ScRhSe3 (R3c), temperature: 600, bands: hse06, doping: 21 by Boltzmann transport with scattering in proportion to the density of states (r2SCAN's bands fitted to HSE06's, with spin-orbit coupling) -> n-type Seebeck coefficient S (n = 10²¹ cm⁻³, T = 600 K, τ⁻¹ ∝ DOS) -53 μV/K, S (p-type, 10²¹ cm⁻³, 600 K, 1/τ ∝ DOS) -10 μV/K